Simulation summary

crystal; symmetry; method; remark; result
ReNi4; I4/m; GGA-PBEsol; -; conventional cell volume (10 atoms) 110.7 Å³
Cs4Pt8Cd3Zn; P2/m; GGA-PBE; -; "conventional cell volume 491.7 Å³; number of formula units Z 1"
Ca₂Ag₃TaO₆; No. 12; r²SCAN; -; "conventional cell volume 367.2 Å³; number of formula units Z 2"
La₂CF; No. 141; r²SCAN; -; "conventional cell volume 314.1 Å³; number of formula units Z 4"
Ba₂RuMgN; No. 123; SevenNet-0 (machine-learned potential); -; "conventional cell volume 144.3 Å³; number of formula units Z 1; volume per atom 28.87 Å³"
MoWAl6; P4/mmm; SevenNet-l3i5 (machine-learned potential); -; "conventional cell volume 121.2 Å³; number of formula units Z 1"
RuNi; P-3m1; MS-B86bl; -; conventional cell volume (4 atoms) 48.73 Å³
Mn₃GeN; No. 63; r²SCAN; -; "conventional cell volume 257.4 Å³; number of formula units Z 4; volume per atom 12.87 Å³"
LiSnTe₂; No. 15; r²SCAN; -; "conventional cell volume (Z = 8) 892.5 Å³; volume per atom 27.89 Å³"
TiWO₅; No. 107; r²SCAN; -; "conventional cell volume 243.9 Å³; number of atoms in the cell 14"
BaBi₃; No. 221; r2SCAN+rVV10; -; "conventional cell volume 133.3 Å³; number of atoms in the cell 4; volume per atom 33.33 Å³"
Zn3In2N4; P63/mmc; r²SCAN; -; "conventional cell volume (18 atoms) 243.0 Å³; volume per atom 13.50 Å³"
manganese diphosphide; No. 191; r2SCAN+rVV10; not the ground state; "conventional cell volume 44.05 Å³; number of formula units Z 1"
Rb2LiAlH6; Fm-3m; SevenNet-l3i5 (machine-learned potential); -; conventional cell volume (40 atoms) 534.0 Å³
Ni₂Cu₃Co₃; No. 187; EAM (force field); -; "conventional cell volume 100.4 Å³; number of atoms in the cell 8; volume per atom 12.56 Å³"
RuSb₄; No. 20; HSE; -; "conventional cell volume 499.8 Å³; number of atoms in the cell 20"
PdAgZnAl; No. 216; r2SCAN+SOC; -; "conventional cell volume 236.9 Å³; number of formula units Z 4"
MoNi5Si6; P4mm; r²SCAN; -; "conventional cell volume (12 atoms) 142.7 Å³; volume per atom 11.89 Å³"
TaAsO; No. 14; AM05; -; "conventional cell volume 182.6 Å³; number of formula units Z 4"
Rb₂Cd₂PuTe₄; No. 12; r2SCAN+rVV10; -; "conventional cell volume 645.5 Å³; number of formula units Z 2"
InGa₄Al₂P₇; No. 160; PET-OMat-S (machine-learned potential); -; "conventional cell volume (hexagonal axes) 907.9 Å³; number of atoms in the cell 42"
Al₂AsSb; No. 25; GGA-PBE; -; "conventional cell volume (12 atoms) 320.0 Å³; volume per atom 26.67 Å³"
Pt₃Cd₂; No. 164; r2SCAN+SOC; -; "conventional cell volume 83.09 Å³; number of atoms in the cell 5; volume per atom 16.62 Å³"
rutile-type zirconium(IV) oxide; No. 136; GGA-PBEsol; -; "conventional cell volume 77.15 Å³; number of atoms in the cell 6"
RbSiF₅; No. 139; r2SCAN+rVV10; -; "conventional cell volume (28 atoms) 406.6 Å³; volume per atom 14.52 Å³"
RhPS; No. 29; r²SCAN; -; "conventional cell volume 181.9 Å³; number of atoms in the cell 12"
lutetium(III) phosphate; No. 125; SevenNet-l3i5 (machine-learned potential); -; "conventional cell volume 126.3 Å³; number of formula units Z 2"
BeZn₃S₄; No. 215; GGA-PBEsol; -; "conventional cell volume 142.9 Å³; number of atoms in the cell 8"
elpasolite cesium sodium lanthanum chloride; No. 225; r2SCAN0; -; "conventional cell volume 1331 Å³; number of formula units Z 4"
InBiS₂; No. 166; GGA-PBEsol; -; "conventional cell volume (hexagonal axes) 301.1 Å³; number of atoms in the cell 12"
InGa₃P₂Sb₂; No. 115; PET-OMat-S (machine-learned potential); -; "conventional cell volume 213.4 Å³; number of formula units Z 1"
K₄V₁₃O₈F₁₄; No. 65; r2SCAN+U; -; conventional cell volume (Z = 2) 983.6 Å³